We ran DFT (r2SCAN) on PrY₃S₆ (space group #11) and found that its static dielectric constant is 15.4.

We ran hybrid DFT (HSE06) on CaCuSF (space group #129) and found that its mean atomic volume is 15.3 Å³/atom.

We ran DFT (r2SCAN) on Na₃B₃O₅(OH)₂ (space group #62) (at 300 K) and found that its CV is 2.38 MJ/(m³ K).

We ran DFT (r2SCAN) on ScNiAs₂ (space group #129) and found that its electronic density of states at the Fermi level N(EF) is 0.80 per eV per atom.

We ran r2SCAN shifted to the HSE06 gap on Sr₇CaIr₂O₁₂ (space group #155) and found that its calculated absorption onset relative to the band gap is 0.05 eV, its optical absorption edge at 10 μm⁻¹ (direct transitions only) is 1.47 eV, its direct absorption coefficient at 589 nm is 1.7 per μm and its ideal solar conversion efficiency of a 0.5 micron thick PV cell without phonon-assisted absorption is 20.8 %.

We ran r2SCAN+rVV10 on Rb3AgTe2 (space group R-3c) and found that its Vzz(Te) is 22.5 ×10²¹ V/m² and its quadrupole asymmetry parameter for tellurium is 0.00.

When Ag₂InF₆ (space group #136) is calculated with DFT (r2SCAN), the d ln M/d ln V is 0.03 and the bulk modulus under hydrostatic loading is 78.7 GPa.

When Mn₃Co₄Ga (space group #166) is calculated with DFT (r2SCAN), the bulk elastic modulus is 174 GPa.

We ran OFR2 on α-Ti₃SiC₂ and found that its bulk elastic modulus is 193 GPa. Experiment gives it a bulk modulus of 185.6 GPa (polycrystal, 298 K, resonant ultrasound spectroscopy).

When Zr₂VAu (space group #123) is calculated with r2SCAN+SOC, the vanadium orbital moment m_orb for S ∥ c is -0.040 μB, the Zr orbital magnetic moment (spin quantization axis along [110]) is -0.006 μB and the V orbital magnetic moment (spin quantization axis along [110]) is -0.046 μB.

When SrZn₂Ti₂O₇ (space group #44) is calculated with DFT (r2SCAN), the second-order elastic constant C44 is 55.8 GPa, the second-order elastic constant C55 is 54.5 GPa and the second-order elastic constant C66 is 82.3 GPa.

When YAu2 (space group Cmcm) is calculated with DFT (r2SCAN), the yttrium 4d density of states at the Fermi energy per eV per yttrium atom is 0.88 and the gold 5d density of states at the Fermi energy per eV per gold atom is 0.061.

We ran DFT (r2SCAN) on Ta₂NbIn (space group #123) and found that its average interband dielectric loss factor ε″ over the 800–2500 nm band is 30.

When Ba₂LaFe₃O₉ (space group #164) is calculated with r2SCAN+U, the Vzz(Ba) is 3.02 ×10²¹ V/m², the quadrupole asymmetry parameter for barium is 0.00, the modulus of the barium nuclear quadrupole coupling e²Qq/h is 17.2 MHz, the highest ν_NQR(Ba) is 8.62 MHz, the Vzz(La) is -7.08 ×10²¹ V/m² and the quadrupole asymmetry parameter for lanthanum is 0.00.

When YAgAu₂Ga₂ (space group #164) is calculated with DFT (r2SCAN), the shear modulus μ is 31.7 GPa, the E is 85.8 GPa, the Poisson's coefficient ν is 0.35, the density ρ is 10.6 g cm⁻³, the bulk modulus under hydrostatic loading is 90.7 GPa and the A^U is 0.88.

When Co₈Ni₃ (space group #12) is calculated with PBEsol+DMFT at 600 K with a fixed double counting, the smaller of the magnetic-ion shares of the valence and conduction band edge states in DMFT, taken as 0 when no gap exists or a wide band sets it is 0.00 % and the mean persistent Co moment (DMFT) is 0.87 μB.

We ran r2SCAN with HSE06 band edges on magnesium incorporated on the aluminum sublattice (MgAl) in AgCd₂AlO₄ (space group #121) (in equilibrium with the phases into which the crystal would decompose) (remark: further charges may be stable) and found that its defect formation energy at the valence band maximum (q = 0) is 1.95 eV and its defect formation energy at the valence band maximum (q = -1) is 2.90 eV.

We ran DFT (PBEsol) on a (111)-oriented film of Ti₃Te (about 7 Å thick, with Zr for the outermost Ti) and found that its calculated bandgap is 0.00 eV.

We ran MACE-MPA-0 (machine-learned potential) on CsRbInBiI₆ (space group #146) and found that its bulk elastic modulus is 12 GPa.

When lead incorporated on the bismuth sublattice (PbBi) in α-Bi₂Ti₄O₁₁ is calculated with DD-RSH-CAM, the ε(+/−) − Ev is 1.23 eV and the Ec − ε(+/−) is 3.22 eV.

We ran DFT (r2SCAN) on Na₂MgRhO₄ (space group #10) and found that its μ_0M_s is 0.14 T and its spin polarization at EF is -100 %.

We ran DFT (r2SCAN) on the (001) facet of tetragonal Heusler Rh₂FeSn (2 Rh termination above FeSn) and found that its work function φ is 4.67 eV.

We ran DFT (r2SCAN) on the (201) surface of cubic La2O3 (space group Ia-3) (ending in La over La and 2 O, from the bulk band edges) and found that its surface ionization potential is 4.06 eV.

We ran r2SCAN+SOC on ZrCo4Zn8 (space group I4/mmm) and found that its cobalt orbital moment m_orb for S ∥ c is 0.070 μB and its μ_orb of Co (spins ∥ a) is 0.068 μB.